DFT results

According to r2SCAN, a random substitutional alloy of SrSn<sub>0.5</sub>Zr<sub>0.5</sub>O<sub>3</sub> (I4/mcm) (remark: The cell didn't keep the structure that is given, since the atoms of one kind of site moved 0.34 Å together, so its values are those of a distorted form) has a mean lengths of the given structures bonds (Zr–O) of 2.09 Å and a mean lengths of the given structures bonds (Sn–O) of 2.06 Å.
At the r2SCAN level, a (100)-oriented surface of Ti<sub>3</sub>Zn<sub>2</sub>O<sub>8</sub> (C2/m) (top layer Zn, then 4 O) shows a tensile surface stress averaged over directions of -0.5 N/m.
According to r2SCAN+U, a neutral O vacancy in MnSb2SiO6 (P-1) (O-rich) has a formation energy of 3.59 eV.
According to HSE06, ordered AgAl<sub>0.5</sub>Ga<sub>0.5</sub>S<sub>2</sub> (P3m1) (superlattice with a 2 + 2 repeat) has a volume of 18.7 Å³/atom.